Simulation summary

r2SCAN + SOC gives holes in WMoSe4 [P-6m2] (remark: The undoped crystal's own electrons and holes change the coefficient by 10 μV/K or more up to 10¹⁸ per cm³ at 900 K, and the second set's often at heavier doping and lower temperature too. Those values hang on the gap, and on giving electrons and holes the same relaxation time. r2SCAN usually makes a gap too narrow. HSE06 gives these bands a gap of 1.30 eV) a highest power factor over relaxation time (300 K) of 7.1 ×10¹⁰ W/(m K² s), a highest power factor over relaxation time (600 K) of 16 ×10¹⁰ W/(m K² s) and a highest power factor over relaxation time (900 K) of 26 ×10¹⁰ W/(m K² s).
r2SCAN+U predicts that In2CoGeO6 [R3] has an energy above hull of 40 meV/atom and a density of 6.81 g/cm³.
PBEsol gives MoW4Ta3 [Pmm2] a lowest optical phonon at the zone centre (negative if imaginary) of 97.47 cm⁻¹, an electron-phonon coupling constant λ of 0.572 and an electrons' mean free path at 300 K of 3.475 nm.
r2SCAN+rVV10 gives Co2CaGeO6 [R-3] (temperature: 300) a lattice thermal conductivity along c at 300 K by the Boltzmann equation in r2SCAN of 8.16 W/(m K).
r2SCAN+rVV10 with HSE06 band edges predicts that a cadmium iodide/bismuth telluride heterobilayer (remark: this method failed a lab check: barrier for holes) has a hole barrier from the lower sheet into the upper of 1.06 eV.
HSE06 predicts that a N dopant on a Se site (NSe) in AuRbSe [Cmcm] has a transition level above valence band (0/-1) of 1.81 eV and a transition level below conduction band (0/-1) of 0.85 eV.
r2SCAN gives the (0001) surface of Na3Ti14N18 [P-31m] a surface energy of 1.1 J/m2.
r2SCAN predicts that TaSc3O7 [C2221] (remark: has imaginary modes) has a most imaginary phonon frequency of -77 cm-1, a highest phonon frequency of 950 cm-1 and a highest longitudinal phonon frequency at gamma of 950 cm-1.
r2SCAN predicts that Ni4Hf3Sb4 [I-42m] has a mean Bader charge (Hf) of 1.61 e, a mean Bader charge (Ni) of -0.76 e and a mean Bader charge (Sb) of -0.45 e.
PBEsol gives K4H3F [I4/mmm] (at 3 GPa) a volume of 18 Å³/atom.
r2SCAN gives Mg14YCa [P4/mmm] a reflectance (450 nm) of 77 %, a reflectance (550 nm) of 79 %, a reflectance (633 nm) of 80 % and a reflectance (650 nm) of 81 %.
r2SCAN predicts that MgPbO3(10-10) [R3c] has a surface energy of 1.4 J/m2.